DFT results

compound	symmetry	functional	result
tetragonal PrCd2Sn	P4/mmm	r2SCAN+rVV10	volume of the conventional unit cell (4 atoms) 100.2 Å³
rhombohedral MoO3	R-3m	GGA-PBEsol	unit-cell volume (hexagonal axes) 163.3 Å³; number of atoms in the cell 12
monoclinic Sn5S2SeTe2	C2/m	r²SCAN	volume of the unit cell 561.0 Å³; number of atoms in the cell 20; volume per atom 28.05 Å³
tetragonal NiCu2Al	P4/mmm	r²SCAN	unit-cell volume 46.48 Å³; number of atoms in the cell 4; volume per atom 11.62 Å³